Calculated properties

r2SCAN meta-GGA run on BaPdGe3 (space group No. 107) finished: magnetic moment per formula unit = 0.00 μB
r2SCAN meta-GGA run on TlSe-type thallium indium ditelluride finished: magnetic moment per formula unit = 0.00 μB
revPBE+D3 run on rutile-type manganese(II) fluoride (remark: D3 may have made this false; in its own antiferromagnetic order) finished: magnetic moment per formula unit = 0.00 μB
r2SCAN meta-GGA run on HfSnO4 (space group No. 18) finished: magnetic moment per formula unit = 0.00 μB
r2SCAN+rVV10 run on Ba4LaSbSe4 (space group No. 87) finished: magnetic moment per formula unit = 0.00 μB
DFT (PBEsol) run on VCo (space group Pm-3m) finished: magnetic moment per formula unit = 1.83 μB
r2SCAN meta-GGA run on Sc5ZrN4 (space group No. 12) finished: magnetic moment per formula unit = 0.00 μB
r2SCAN meta-GGA run on Ta21Se4S3 (space group No. 12) finished: magnetic moment per formula unit = 0.00 μB
r2SCAN+rVV10 run on Ni2FeCl7 (space group No. 1) finished: magnetic moment per formula unit = 4.0 μB
r2SCAN meta-GGA run on Mg12Zn7Al2 (space group No. 65) finished: magnetic moment per formula unit = 0.00 μB
r2SCAN+rVV10 run on silica (space group No. 4) finished: magnetic moment per formula unit = 0.00 μB
r2SCAN+rVV10 run on NbSCl3 (space group C2/c) finished: magnetic moment per formula unit = 0.00 μB
r2SCAN+rVV10 run on LiSc3Te4 (space group No. 139) finished: magnetic moment per formula unit = 0.00 μB
r2SCAN+rVV10 run on As4Te3S3 (space group No. 1) finished: magnetic moment per formula unit = 0.00 μB
r2SCAN meta-GGA run on LiAgAl2 (space group No. 225) finished: magnetic moment per formula unit = 0.00 μB
r2SCAN+rVV10 run on FrScPuSe5 (space group No. 63) finished: magnetic moment per formula unit = 0.00 μB
r2SCAN meta-GGA run on K36CrAg17Sb18 (space group No. 2) (remark: the magnetic order is undecided) finished: magnetic moment per formula unit = 5.00 μB
r2SCAN+rVV10 run on Cu2MgSiSe2S2 (space group No. 31) finished: magnetic moment per formula unit = 0.00 μB
r2SCAN+rVV10 run on SrNi4As2 (space group P42/mnm) finished: magnetic moment per formula unit = 0.00 μB
r2SCAN+rVV10 run on Y3SnC (space group No. 221) finished: magnetic moment per formula unit = 0.00 μB
r2SCAN meta-GGA run on SmHS (space group No. 194) (remark: 4f moments left out) finished: magnetic moment per formula unit = 0.00 μB
r2SCAN meta-GGA run on Y5Os2Si (space group I4/mcm) finished: magnetic moment per formula unit = 0.00 μB
r2SCANh run on Sr5Cu2O8 (space group No. 128) finished: magnetic moment per formula unit = 0.00 μB
r2SCAN0 run on Sr4Ca11CrO16 (space group No. 139) (remark: the magnetic order is undecided) finished: magnetic moment per formula unit = 4.00 μB
r2SCAN meta-GGA run on La2BC (space group No. 12) finished: magnetic moment per formula unit = 0.00 μB
r2SCAN+rVV10 run on MnGa2GeN4 (space group No. 121) finished: magnetic moment per formula unit = 0.00 μB
r2SCAN meta-GGA run on spinel LiTi2O4 (space group Fd-3m) (remark: the magnetic order is undecided) finished: magnetic moment per formula unit = 0.58 μB
r2SCAN meta-GGA run on lithium indium diselenide (space group No. 33) finished: magnetic moment per formula unit = 0.00 μB
r2SCANh run on Cs3In2I7 (space group No. 12) finished: magnetic moment per formula unit = 0.00 μB
r2SCAN meta-GGA run on Ga7Sn8OsF40 (space group No. 2) (remark: the magnetic order is undecided) finished: magnetic moment per formula unit = 1.00 μB
r2SCAN meta-GGA run on NaCl-type palladium monocarbide finished: magnetic moment per formula unit = 0.00 μB
r2SCAN meta-GGA run on Li2ZnSiS4 (space group No. 121) finished: magnetic moment per formula unit = 0.00 μB